First-principles data

compound	space group	theory	remark	total magnetic moment [μB per formula unit]
YRhSi3	I4mm	PBEsol	-	0.00
cubic TiMnCo$_4$	F-43m, cubic	MN15-L	doubtful	9.41